PBEsol predicts that TiW₂ [P3̄m1] has a direction-averaged ρλ of 6.668 10⁻¹⁶ Ω m², a ρ0λ within the basal plane of 6.426 10⁻¹⁶ Ω m², a ρ0λ along c of 7.213 10⁻¹⁶ Ω m², a Poisson's ratio from the Hill-averaged bulk and shear moduli of 0.339, a polycrystalline longitudinal sound velocity of 4.939 km s⁻¹ and a polycrystalline shear wave velocity of 2.437 km s⁻¹.
PBEsol gives WVN2 [P-6m2] a direction-averaged ρλ of 8.066 10⁻¹⁶ Ω m², a ρ0λ within the basal plane of 8.618 10⁻¹⁶ Ω m², a ρ0λ along c of 7.151 10⁻¹⁶ Ω m², a Poisson's ratio from the Hill-averaged bulk and shear moduli of 0.231, a polycrystalline longitudinal sound velocity of 7.732 km s⁻¹ and a polycrystalline shear wave velocity of 4.575 km s⁻¹.
PBEsol predicts that AgRh₃ [P4/mmm] has a direction-averaged ρλ of 6.093 10⁻¹⁶ Ω m², a ρ0λ within the basal plane of 5.394 10⁻¹⁶ Ω m², a ρ0λ along c of 8.221 10⁻¹⁶ Ω m², a Poisson's ratio from the Hill-averaged bulk and shear moduli of 0.293, a polycrystalline longitudinal sound velocity of 5.520 km s⁻¹ and a polycrystalline shear wave velocity of 2.989 km s⁻¹.
PBEsol gives gray antimony (Sb) (biaxially strained by +2% in the (0001) plane) a direction-averaged ρλ of 59.63 10⁻¹⁶ Ω m², a strain energy of 7.211 meV per atom and a mean biaxial stress (tension positive) of 1.897 GPa.
r2SCAN gives CGeMo₂ [P6̄m2] a direction-averaged ρλ of 14.95 10⁻¹⁶ Ω m², a ρ0λ within the basal plane of 19.87 10⁻¹⁶ Ω m², a ρ0λ along c of 9.998 10⁻¹⁶ Ω m², a Poisson's ratio from the Hill-averaged bulk and shear moduli of 0.254, a polycrystalline longitudinal sound velocity of 7.182 km s⁻¹ and a polycrystalline shear wave velocity of 4.126 km s⁻¹.